Calculations on Ru(0001)/Zr-terminated orthorhombic perovskite-structured CaZrO3(010) with r2SCAN+rVV10 (remark: this method failed a lab check: a work of adhesion's change between two substrates) yield a work of separation of 1.67 J/m², a work of adhesion (at most twice the metal's surface energy) of 1.67 J/m² and a contact angle of 119 degrees.
Calculations on Ba7Bi2AsO2 in #139 with r2SCAN+rVV10 yield a nearest neighbours (Ba–O) of 2.65 Å, a nearest neighbours (Ba–Bi) of 3.55 Å and a nearest neighbours (Ba–As) of 3.73 Å.